DFT results

1. cesium gadolinium chromium oxide (CsGdCr2O8) in P-3m1: DFT (r2SCAN) electrons per atom (filled shells, Cr 3d) 3.9, band centre from the valence band top (filled shells, Cr 3d) -3.43 eV, electrons per atom (filled shells, O 2p) 4.7, band centre from the valence band top (filled shells, O 2p) -1.82 eV
2. CeCo2As2 in I4/mmm: DFT (r2SCAN) electrons per atom (filled shells, Ce 5d) 2.4, electrons per atom (filled shells, Ce 4f) 1.2, band centre from the Fermi level (filled shells, Ce 4f) -0.64 eV, electrons per atom (filled shells, Co 3d) 7.9, band centre from the Fermi level (filled shells, Co 3d) -2.24 eV, electrons per atom (filled shells, As 4s) 1.5
3. C13H10Br2FNO in P-1: r²SCAN+rVV10 electrons per atom (filled shells, N 2p) 3.5, band centre from the valence band top (filled shells, N 2p) -7.21 eV, electrons per atom (filled shells, Br 4p) 5.3, band centre from the valence band top (filled shells, Br 4p) -0.98 eV, electrons per atom (filled shells, F 2p) 5.3, band centre from the valence band top (filled shells, F 2p) -5.91 eV
4. C10H10OS in P-1: r²SCAN+rVV10 electrons per atom (filled shells, S 3p) 4.0, band centre from the valence band top (filled shells, S 3p) -2.01 eV
5. Cr3CoN in Cmcm: DFT (r2SCAN) electrons per atom (filled shells, Cr 3d) 4.9, band centre from the Fermi level (filled shells, Cr 3d) -2.27 eV, electrons per atom (filled shells, Co 3d) 7.8, band centre from the Fermi level (filled shells, Co 3d) -2.24 eV, electrons per atom (filled shells, N 2p) 4.2, band centre from the Fermi level (filled shells, N 2p) -5.83 eV
6. intermetallic Ca2Cu5Zn5 in Pmmm: DFT (r2SCAN) electrons per atom (filled shells, Cu 3d) 9.8, band centre from the Fermi level (filled shells, Cu 3d) -3.16 eV, electrons per atom (filled shells, Zn 3d) 10, band centre from the Fermi level (filled shells, Zn 3d) -7.57 eV
7. potassium sodium indium bromide (K3NaIn2Br6) in C2/m: r²SCAN+rVV10 electrons per atom (filled shells, K 3p) 6.0, band centre from the valence band top (filled shells, K 3p) -12.98 eV, electrons per atom (filled shells, In 5s) 1.9, band centre from the valence band top (filled shells, In 5s) -2.23 eV, electrons per atom (filled shells, In 5p) 0.9, electrons per atom (filled shells, Br 4p) 5.6
8. intermetallic Sr2Rh3Sn5 in Ibam: DFT (r2SCAN) electrons per atom (filled shells, Rh 4d) 8.6, band centre from the Fermi level (filled shells, Rh 4d) -2.37 eV, electrons per atom (filled shells, Sn 5s) 1.5, band centre from the Fermi level (filled shells, Sn 5s) -7.59 eV, electrons per atom (filled shells, Sn 5p) 2.8, band centre from the Fermi level (filled shells, Sn 5p) -2.94 eV
9. Na2U2SiO8F2 in I41/amd: DFT (r2SCAN) electrons per atom (filled shells, U 6d) 1.6, band centre from the valence band top (filled shells, U 6d) -3.24 eV, electrons per atom (filled shells, U 5f) 2.5, band centre from the valence band top (filled shells, U 5f) -1.74 eV, electrons per atom (filled shells, Si 3p) 0.8, band centre from the valence band top (filled shells, Si 3p) -3.97 eV
10. C14H20CoN10O8 in P-1: r²SCAN+rVV10 electrons per atom (filled shells, N 2p) 3.4, band centre from the valence band top (filled shells, N 2p) -5.47 eV, electrons per atom (filled shells, H 1s) 0.5, band centre from the valence band top (filled shells, H 1s) -7.94 eV
11. BiWO2 in R-3m: r²SCAN+U electrons per atom (filled shells, O 2p) 5.0, band centre from the Fermi level (filled shells, O 2p) -5.30 eV
12. intermetallic Ti2Ni2Ga in Immm: DFT (r2SCAN) electrons per atom (filled shells, Ti 3d) 2.9, band centre from the Fermi level (filled shells, Ti 3d) -1.94 eV, electrons per atom (filled shells, Ni 3d) 8.8, band centre from the Fermi level (filled shells, Ni 3d) -2.67 eV, electrons per atom (filled shells, Ga 4s) 1.3, band centre from the Fermi level (filled shells, Ga 4s) -7.53 eV